Calculated properties

r2SCAN meta-GGA gives VFeAl (I4mm) a V magnetic moment of -0.81 Bohr magnetons and a Fe magnetic moment of 1.76 Bohr magnetons.